DFT results

Ni
functional: GGA-PBEsol
unit cell volume (4 atoms): 41.57 Å³